PBEsol+DMFT predicts that Fe2Sn3Si (I4mm) has a Sommerfeld constant of 22.398 mJ/(mol K²).
PBEsol+DMFT predicts that WPd2Ag (P4/mmm) (pressure: 16 GPa) has a Sommerfeld constant of 9.060 mJ/(mol K²).
PBEsol+DMFT predicts that PtRh2Cu (Cmmm) has a Sommerfeld constant of 17.944 mJ/(mol K²).
PBEsol+DMFT predicts that Rh2Co (C2/m) ([010] axis strained uniaxially by +0.75%) has a Sommerfeld constant of 28.827 mJ/(mol K²).
PBEsol+DMFT predicts that the (1 0 0) surface plane of La4CoTe2 (I4/mmm) (thickness t = 4.8 Å) has a Sommerfeld constant of 16.226 mJ/(mol K²).
PBEsol+DMFT gives Ba2MoO4 (I4/mmm) a Sommerfeld constant of 13.958 mJ/(mol K²).
PBEsol+DMFT predicts that a (001)-oriented slab of MgScNi (thickness t ≈ 8 Å (ordered-cell indices), Cd substitution at the outermost Mg sites) has a Sommerfeld constant of 6.729 mJ/(mol K²).
PBEsol+DMFT gives CoCu3Ni (Cm) a Sommerfeld constant of 88.65 mJ/(mol K²).